Within r2SCAN meta-GGA, Zr2MnFe3 (P63/mmc) is found to have a real part ε1 of the complex permittivity for 633 nm light of 1.1 and an imaginary part of the dielectric function at 633 nm of 29.